According to DFT-LDA, CoAg$_{3}$ (Pm$\bar{3}$m) (remark: another spin order may be lower) has a total spin moment of 1.40 μB per formula unit.

At the r2SCAN+rVV10 level, U$_{2}$Tc (Fmmm) shows a net moment per formula unit of 0.00 μB.

At the r2SCAN meta-GGA level, Mn$_{5}$FeAu$_{2}$N$_{2}$ (I4/mmm) (remark: another spin order may be lower) shows a magnetic moment of 21.18 μB per formula unit.

At the r2SCAN meta-GGA level, WMn$_{6}$Ir$_{6}$ (I4/mmm) shows a magnetic moment of 0.00 μB per formula unit.

According to r2SCAN+rVV10, TlHg$_{3}$O$_{2}$F$_{3}$ (Cmc2$_{1}$) has a net moment per formula unit of 0.00 μB.

At the r2SCAN meta-GGA level, Cu$_{3}$TeS$_{3}$Br (R3m) shows a total magnetic moment per formula unit of 0.00 μB.

According to r2SCAN+rVV10, Mn2IrAl (F-43m) (remark: other calculations of this phase find no net moment) has a total spin moment of 8.00 μB per formula unit.

According to HSE06 hybrid DFT, CaV$_{2}$O$_{5}$ (Cmcm) (remark: other calculations of this phase find no net moment) has a total magnetic moment of 2.0 μB/formula unit.